Computed values

Formula & Space group & System & Theory & Remark & Result & experiment \\
\hline
tetragonal Ni$_{2}$Pt$_{3}$Pd$_{2}$ & I4mm & - & PET-OMat-S (machine-learned potential) & - & bulk elastic modulus 205 GPa & - \\
tetragonal Cd$_{4}$Ca$_{5}$Sr & P4/mmm & - & r2SCAN & - & mean atoms-in-molecules (AIM) basin volume for Sr 34.6 Å3; mean atoms-in-molecules (AIM) basin volume for Ca 18.9 Å3; mean atoms-in-molecules (AIM) basin volume for Cd 43.8 Å3 & - \\
AlN(0001) contacted by ZrC & - & - & r2SCAN & - & energy per unit interface area 1.74 J m-2 & - \\
amorphous Si$_{30.8}$Al$_{11.4}$O$_{15.6}$N$_{42.2}$ & - & - & r2SCAN with HSE06's shift & a learned potential made the glass & theoretical Tauc bandgap E$_{g}$ 4.79 eV; refractive index at 633 nm 1.937 & - \\
rhombohedral Al$_{3}$PdSc$_{2}$ & R-3m & - & r2SCAN & - & size of the Pd NMR quadrupolar coupling C$_{Q}$ 41.0 MHz; highest pure quadrupole resonance frequency of palladium 12.3 MHz; zz component of the Al electric-field-gradient tensor in its principal axis system -0.95 ×10²¹ V/m²; electric field gradient asymmetry η at the aluminum nucleus 0.77; size of the Al NMR quadrupolar coupling C$_{Q}$ 3.36 MHz; highest pure quadrupole resonance frequency of aluminum 0.924 MHz & - \\
TlSr2PuBr8 & P2/m & - & HSE06 & - & theoretical smallest direct band-gap energy E$_{g}$,dir 2.86 eV & - \\
tetragonal NiNaPS$_{4}$ & I4/mcm & - & r2SCAN & - & E$_{hull}$ 15 meV per atom; atomisation energy per atom 3.65 eV/atom; mass density 2.52 g/cc & - \\
hexagonal IrWB$_{4}$ & P-6m2 & - & r2SCAN & - & elastic stiffness constant C$_{11}$ 497 GPa; elastic stiffness constant C$_{12}$ 203 GPa; elastic stiffness constant C$_{13}$ 147 GPa; elastic stiffness constant C$_{33}$ 927 GPa; elastic stiffness constant C$_{44}$ 195 GPa & - \\
trigonal VNbGeC & P-3m1 & - & r2SCAN & - & shear modulus of elasticity 101 GPa; Young's modulus (Y) 258 GPa; Poisson ratio 0.28; mass density 7.25 g/cc; bulk modulus B 194 GPa; elastic anisotropy (universal index) 0.79 & - \\
orthorhombic Al$_{2}$InN$_{3}$ & Cmc2$_{1}$ & - & r2SCAN+rVV10 & - & net magnetization 0.00 μ_B/atom & - \\
spinel Sn$_{3}$N$_{4}$ & Fd-3m & - & r2SCANh & - & theoretical bandgap 1.69 eV & band gap = 1.6 eV (γ, spinel, direct, approximate) \\
Ti8Mg3Cd & C2/m & - & r2SCAN & - & bulk elastic modulus 82 GPa & - \\
Ge0.96875Sn0.03125/AlAs0.5625P0.4375 on Ge(110) & - & - & HSE06 with spin–orbit coupling & - & valence band discontinuity ΔE$_{v}$ (positive if higher in the first layer) 1.476 eV; theoretical E$_{g}$(first layer) 0.579 eV; theoretical E$_{g}$(second layer) 1.990 eV & - \\
monoclinic MnTlCsCl$_{4}$ & P2$_{1}$/m & - & r2SCAN+U+rVV10 & - & number of electrons in occupied 5p states per Cs atom 6.0; band center ε_5p − E$_{VBM}$ of occupied Cs states -6.69 eV; number of electrons in occupied 6s states per Tl atom 1.9; band center ε_6s − E$_{VBM}$ of occupied Tl states -3.27 eV; number of electrons in occupied 6p states per Tl atom 0.8; number of electrons in occupied 3d states per Mn atom 5.2 & - \\
tetragonal Au$_{2}$Pt & I4/mmm & - & r2SCAN & - & number of electrons in occupied 5d states per Pt atom 9.1; E$_{F}$-referenced center of mass of the occupied Pt 5d partial DOS -2.54 eV; number of electrons in occupied 5d states per Au atom 9.7; E$_{F}$-referenced center of mass of the occupied Au 5d partial DOS -4.24 eV & - \\
Sc2RuGa3 & P63/mmc & - & r2SCAN & - & CIELAB lightness L* 78; a* value -1; b* (CIELAB color) 4; C*$_{ab}$ 4 & - \\
hexagonal Al$_{2}$Zn$_{3}$Y & P6/mmm & - & PBEsol & - & volume per atom 17.0 Å³ per atom & - \\
tetragonal Ti$_{2}$CsOTe$_{2}$ & P4/mmm & - & PBEsol & - & enthalpy of formation -1.53 eV/atom & - \\
β-W(100)/ferroelectric orthorhombic HfO$_{2}$(100) Schottky contact & - & - & r2SCAN+rVV10 with HSE06 band edges & this method failed a lab check: a barrier's change between two metals on one substrate & electron Schottky barrier 1.33 eV; hole Schottky barrier 4.71 eV & - \\
kesterite SnZnCu$_{2}$S$_{4}$ & - & on the r2SCAN structure & mTASK & - & theoretical bandgap 0.92 eV & - \\
trigonal Ge$_{5}$As$_{2}$Te$_{8}$ & P-3m1 & - & r2SCAN+rVV10 & - & mass density 6.33 g/cc; energy relative to competing phases 37 meV per atom; atomisation energy per atom 3.11 eV/atom; D(E$_{F}$) 0.00 per eV per atom & density = 6.2 g/cm³ (trigonal, direct measurement) \\
orthorhombic Ba$_{2}$GeTe$_{5}$ & Pnma & - & r2SCAN+rVV10 & - & E$_{F}$-referenced center of mass of the occupied Te 5s partial DOS -11.49 eV; number of electrons in occupied 5p states per Te atom 4.6; E$_{F}$-referenced center of mass of the occupied Te 5p partial DOS -2.96 eV & - \\
tetragonal In$_{2}$AgMg$_{3}$ & P4/mmm & - & r2SCAN & - & interband ε$_{2}$ at 0.5 eV 79; interband ε$_{2}$ at 0.75 eV 77; interband ε$_{2}$ at 1 eV 50; interband ε$_{2}$ at 1.25 eV 23; interband ε$_{2}$ at 1.5 eV 20; interband ε$_{2}$ at 2 eV 15 & - \\
Na3OCl & Pm-3m & O vacancy, in the growth that favours it most & r2SCAN with HSE06 band edges & further charges may be stable & defect formation energy at the valence band maximum (q = +2) -3.28 eV; defect formation energy at the valence band maximum (q = +1) -1.44 eV; defect formation energy at the valence band maximum (q = 0) 1.34 eV & - \\